DFT results

crystal; space group; functional; result
BaC2S2O6F6; C2/c; r2SCAN+rVV10; "energy above hull 118 meV/atom; cohesive energy 4.61 eV/atom; density 3.12 g/cm³"
Li2CuNiF6; No. 14; r2SCAN+U; "energy above hull 26 meV/atom; density 4.13 g/cm³"